According to r2SCAN meta-GGA, the lithium silver platinum fluoride LiAgPtF$_{6}$ in #163 has an electrons per atom (filled shells, Ag 4d) of 9.9, a band centre from the valence band top (filled shells, Ag 4d) of -0.75 eV, an electrons per atom (filled shells, Pt 5d) of 7.4, a band centre from the valence band top (filled shells, Pt 5d) of -4.00 eV, an electrons per atom (filled shells, F 2p) of 5.6 and a band centre from the valence band top (filled shells, F 2p) of -4.51 eV. At the PBEsol+DMFT at 600 K with a fixed double counting, paramagnetic level, VPd$_{5}$ intermetallic in #12 (double counting: fixed, bands: pbesol, kelvin: 600) shows a paramagnet's gap by DMFT of 0.0 eV, a mass enhancement by DMFT of 1.81, an electronic heat capacity coefficient γ by DMFT, per formula unit of 34.3 mJ/(mol K²), a paramagnet's largest lasting local moment along one axis by DMFT of 1.40 μB and a largest instantaneous local moment along one axis by DMFT of 2.31 μB.